Computed values

Formula	Space group	System	Theory	O vacancy formation energy E_vac at the surface [eV]
Sr3(BO3)2	Pnnm	element: O, face: (0 1 1)	DFT (r2SCAN)	6.17